Computed values

compound; space group; case; theory; remark; highest zone-center phonon [cm⁻¹]
CaAl2Sb2O7; R32; -; r²SCAN; without LO-TO splitting; 965
mercurous fluoride; I4/mmm; at 1 GPa; r²SCAN+D3(BJ); without LO-TO splitting; 334
Ba2RhPd; R3m; -; r²SCAN; without LO-TO splitting; 207
Ga3AlNAs3; Pm; +0.5% biaxial strain in the (001) plane; PBEsol; without LO-TO splitting; 505